Calculated properties

Q: What does r2SCAN meta-GGA give for manganese palladium titanium selenide (MnPdTiSe4) (space group #8)?
A: The energy above hull is 88 meV/atom, the cohesive energy is 4.01 eV/atom, the states at Fermi level is 0.49 per eV per atom, the unenhanced Sommerfeld coefficient is 8.12 mJ/(mol K²) and the density is 6.17 g/cm³.

Task: estimate the r2SCAN meta-GGA result for MgGa7 (space group Fm-3m).
Answer: energy above hull 111 meV/atom, cohesive energy 2.65 eV/atom, states at Fermi level 0.37 per eV per atom, unenhanced Sommerfeld coefficient 6.88 mJ/(mol K²) and density 5.95 g/cm³

Task: estimate the r2SCAN+rVV10 result for InTeS (space group #63).
Answer: energy above hull 84 meV/atom, cohesive energy 3.21 eV/atom, states at Fermi level 0.16 per eV per atom, unenhanced Sommerfeld coefficient 1.11 mJ/(mol K²), density 5.81 g/cm³ and formation energy with spin-orbit coupling -0.466 eV/atom

Q: What does r2SCAN meta-GGA give for Sc8CS3 (space group #166)?
A: The energy above hull is 49 meV/atom, the cohesive energy is 5.26 eV/atom, the states at Fermi level is 0.51 per eV per atom, the unenhanced Sommerfeld coefficient is 14.4 mJ/(mol K²) and the density is 3.24 g/cm³.